TlLaS2 in R-3m was studied in r2SCAN+rVV10, where its density equals 5.86 g/cm³, its energy above the convex hull of competing phases equals 8 meV/atom and its atomization energy per atom equals 4.92 eV per atom.